Calculated properties

| Compound | Space group | Method | r2SCAN superconducting transition temperature from isotropic Eliashberg theory [K] | experiment |
|---|---|---|---|---|
| cubic AgNa2Sn | F-43m | isotropic Eliashberg theory in r2SCAN | 0.3 | - |
| Zr2Cu | I4/mcm | isotropic Eliashberg theory in r2SCAN | 13.1 | Zr2Cu (I4/mmm): superconducting temperature 1 K |
| BaZnAl3 | I4mm | isotropic Eliashberg theory in r2SCAN | 0.3 | - |
| trigonal C3PbSc6Tl2Y3 | P-3m1 | isotropic Eliashberg theory in r2SCAN | 0.0 | - |